Simulation summary

Crystal; Symmetry; Method; Result
β-BFe; Pnma; r2SCAN; volume of the unit cell (Z = 4) 65.04 Å³
AsBOV; P4/nmm; SCAN+rVV10; unit-cell volume (Z = 2) 108.0 Å³
KSbZn; P-6m2; revPBE+D3(BJ); "conventional cell volume 91.68 Å³; number of atoms in the cell 3; volume per atom 30.56 Å³"
MgO3Zn2; Cm; PBEsol; unit cell volume (Z = 4) 284.5 Å³
Si7Sn; Pmm2; GFN1-xTB (tight binding); "volume of the conventional unit cell (8 atoms) 183.6 Å³; volume per atom 22.95 Å³"
C4H8N3O4P; P1; HSE06+D3; "unit cell volume 189.1 Å³; number of formula units Z 1"
As2Ga2In3P3; R3m; PBEsol; cell volume (hexagonal axes, 30 atoms) 729.3 Å³
B3Ba4LaO9Te; C222_1; r²SCAN+rVV10; "volume of the unit cell 1244 Å³; number of atoms in the cell 72"
Ga2AlP2As; P3m1; PET-OMAD-S (machine-learned potential); "cell volume 126.3 Å³; number of formula units Z 1; volume per atom 21.05 Å³"
CdHgSTe; P2; PBE; unit-cell volume (12 atoms) 339.1 Å³
CsI6K2La; R3; r2SCAN; "unit-cell volume (hexagonal axes) 1598 Å³; number of formula units Z 3"
Sr2N2F; C2/c; PBEsol; "volume of the conventional unit cell (Z = 4) 348.6 Å³; volume per atom 17.43 Å³"
Bi2KRbSr2; P4mm; r2SCAN; "conventional cell volume 283.0 Å³; number of formula units Z 1"
Mn2(HPO3)F2; Pnma; r²SCAN+U; unit cell volume (36 atoms) 429.5 Å³
BeCdHP; P3m1; PET-OMAD-S (machine-learned potential); volume of the conventional unit cell (Z = 1) 52.02 Å³
rock-salt LaO; -; r2SCAN; unit cell volume (8 atoms) 136.5 Å³
HfNiPtZn; F-43m; r2SCAN; volume of the conventional unit cell (Z = 4) 240.8 Å³
AsGaInP; Pmm2; r2SCAN; "unit-cell volume 96.68 Å³; number of formula units Z 1"
CsCu12Ni4Sb2Si14Tb7; P4/mmm; r2SCAN; "cell volume V 675.6 Å³; number of formula units Z 1; volume per atom 16.89 Å³"
TiTa2N; P4/nmm; HSE06; unit cell volume (8 atoms) 112.7 Å³
Cu3Ni; R-3m; WC; "unit cell volume (hexagonal axes) 131.9 Å³; number of formula units Z 3; volume per atom 10.99 Å³"
Al2Ga2NP3; Pm; PBE; "volume of the unit cell 286.7 Å³; number of atoms in the cell 16; volume per atom 17.92 Å³"
MgSiP2; P-4m2; r2SCAN; "conventional cell volume 83.08 Å³; number of formula units Z 1; volume per atom 20.77 Å³"
CsTl2NbSe4; I-42m; PET-OMAD-S (machine-learned potential); unit cell volume (16 atoms) 522.9 Å³
HfO4Sn; C2/c; r2SCAN; "volume of the unit cell (24 atoms) 271.9 Å³; volume per atom 11.33 Å³"
ScAl4N5; R3m; r2SCAN; "unit cell volume (hexagonal axes) 645.6 Å³; number of formula units Z 6"
Br7Ca2Cs3; I4/mmm; r²SCAN+rVV10; "unit cell volume 923.0 Å³; number of formula units Z 2; volume per atom 38.46 Å³"
Al2AsBi; I-42d; LC-ωPBE; "unit-cell volume (16 atoms) 413.4 Å³; volume per atom 25.84 Å³"
B2 AlIr; Pm-3m; PBEsol; unit cell volume (Z = 1) 26.74 Å³
AlCa2Ni2; Immm; MACE-MPA-0 (machine-learned potential); unit cell volume (10 atoms) 200.7 Å³
MgPb5S3Se3; P4/mmm; HSE06; conventional cell volume (Z = 1) 322.2 Å³
InN4Sc2Y; Pmmm; PBEsol; volume of the unit cell (8 atoms) 98.81 Å³